First-principles data

With DFT (PBEsol), we obtain for cubic lanthanum gallium hydride (La₃GaH) in Pm3̄m a formation energy of -0.35 eV per atom.
Calculations on PaB12 in Fm-3m with DFT (PBEsol) yield a formation energy of -0.31 eV per atom.